First-principles data

DFT-r2SCAN gives Y$_{2}$SCl$_{4}$ (space group No. 15) an average atomic basin volume of yttrium from Bader analysis of 14.2 Å3, an average atomic basin volume of sulfur from Bader analysis of 26.6 Å3 and an average atomic basin volume of chlorine from Bader analysis of 27.1 Å3.
DFT-r2SCAN predicts that Ti$_{8}$Pd$_{3}$Ag (space group No. 123) has an average atomic basin volume of palladium from Bader analysis of 21.4 Å3 and an average atomic basin volume of silver from Bader analysis of 22.4 Å3.
DFT-r2SCAN predicts that Sc2ZnAl2 (space group C2/m) has an average atomic basin volume of scandium from Bader analysis of 13.0 Å3, an average atomic basin volume of zinc from Bader analysis of 25.0 Å3 and an average atomic basin volume of aluminum from Bader analysis of 22.3 Å3.
DFT-r2SCAN gives Sr2ZnO2Cl2 (space group I4/mmm) an average atomic basin volume of strontium from Bader analysis of 16.9 Å3, an average atomic basin volume of zinc from Bader analysis of 9.5 Å3, an average atomic basin volume of oxygen from Bader analysis of 13.3 Å3 and an average atomic basin volume of chlorine from Bader analysis of 28.3 Å3.
DFT-r2SCAN predicts that Hf$_{8}$Al (space group No. 139) has an average atomic basin volume of hafnium from Bader analysis of 21.3 Å3 and an average atomic basin volume of aluminum from Bader analysis of 23.1 Å3.
DFT-r2SCAN predicts that Sr2Pd12P7 (space group P-3) has an average atomic basin volume of strontium from Bader analysis of 16.6 Å3, an average atomic basin volume of palladium from Bader analysis of 16.3 Å3 and an average atomic basin volume of phosphorus from Bader analysis of 15.5 Å3.
DFT-r2SCAN predicts that CsCaZrF7 (space group Cmcm) has an average atomic basin volume of cesium from Bader analysis of 34.9 Å3, an average atomic basin volume of calcium from Bader analysis of 11.5 Å3, an average atomic basin volume of zirconium from Bader analysis of 9.5 Å3 and an average atomic basin volume of fluorine from Bader analysis of 15.9 Å3.
DFT-r2SCAN predicts that Mg$_{2}$TiAu$_{3}$ (space group No. 123) has an average atomic basin volume of magnesium from Bader analysis of 5.7 Å3, an average atomic basin volume of titanium from Bader analysis of 10.7 Å3 and an average atomic basin volume of gold from Bader analysis of 27.3 Å3.